Computed values

According to r²SCAN+rVV10, SrHgBr4 [I4_1/a] has a unit cell volume of 764.2 Å³, a number of formula units Z of 4 and a volume per atom of 31.84 Å³.

At the r2SCAN meta-GGA level, PdSbF6 [Fm-3m] shows a unit cell volume of 592.6 Å³ and a number of formula units Z of 4.

According to r²SCAN+rVV10, cesium telluride [P6_3/mmc] has a unit cell volume of 283.1 Å³ and a number of atoms in the cell of 6.

According to r2SCAN meta-GGA, lithium manganese phosphate [Pna2_1] has a unit cell volume (Z = 4) of 351.7 Å³.

According to DFT (PBEsol), NbWC [P4/nmm] has a unit cell volume (6 atoms) of 77.27 Å³.

According to optB86b-vdW, Ta2WAl3 [R-3m] has a unit cell volume (hexagonal axes, 18 atoms) of 288.6 Å³.

At the DFT (PBEsol) level, ZrSnO4 [Pmn21] shows a unit cell volume of 149.9 Å³ and a number of atoms in the cell of 12.

At the r²SCAN+rVV10 level, La2HfO4 [Pbam] shows a unit cell volume (Z = 2) of 207.3 Å³.

According to r2SCAN meta-GGA, K4Na2AsBi [P-6m2] has a unit cell volume (Z = 1) of 287.1 Å³.

At the r2SCAN meta-GGA level, Sr2Cu9Al [Cmmm] shows a unit cell volume of 385.0 Å³ and a number of atoms in the cell of 24.

According to DFT (PBEsol), 4H-germanium has a unit cell volume of 183.8 Å³ and a number of atoms in the cell of 8.

At the r²SCAN+U level, K3NpO2F5 [I4_1/a] shows a unit cell volume (Z = 8) of 1492 Å³.